formula	symmetry	theory	result
As4HgMgPb2	C2	GAM	unit cell volume 520.3 Å³; number of formula units Z 2
CdO	P42/mnm	PBEsol	unit cell volume 136.3 Å³; number of atoms in the cell 8
InGa2N3	Cmc21	PBE	unit cell volume 313.0 Å³; number of formula units Z 4; volume per atom 13.04 Å³
Sr4CaO5	R-3m	r2SCAN+rVV10	unit cell volume (hexagonal axes, 30 atoms) 488.7 Å³
CGe2HfSi2	Imm2	PBE	unit cell volume (12 atoms) 226.7 Å³
CuMn2O5Sr	P21/m	r2SCAN+U	unit cell volume 204.5 Å³; number of formula units Z 2
B3KO5	P21/c	optB88-vdW	unit cell volume (108 atoms) 1295 Å³
AgNi2GaF8	Cmmm	r2SCAN	unit cell volume 292.6 Å³; number of atoms in the cell 24; volume per atom 12.19 Å³
Ba2O6TiZr	P4/mmm	PBE	unit cell volume 141.4 Å³; number of atoms in the cell 10; volume per atom 14.14 Å³
Ag2AlCl6Na	Fm-3m	MS-B86bl	unit cell volume 1003 Å³; number of atoms in the cell 40
InNbS2Se2	Pm	PBE+D3(BJ)	unit cell volume (6 atoms) 137.6 Å³; volume per atom 22.93 Å³
Ba2Pd2Pt	Immm	r2SCAN	unit cell volume 252.3 Å³; number of atoms in the cell 10
As2Nb5P4Ta	P1	r2SCAN	unit cell volume (Z = 1) 197.5 Å³
C5H5ClIAs	P21/m	PBEsol+D3(BJ)	unit cell volume 386.6 Å³; number of formula units Z 2
FeIn4Ir5	P4/mmm	r2SCAN	unit cell volume (10 atoms) 161.3 Å³
Ba2Ir2Al7In	P2/m	PET-OMat-S (machine-learned potential)	unit cell volume 269.0 Å³; number of formula units Z 1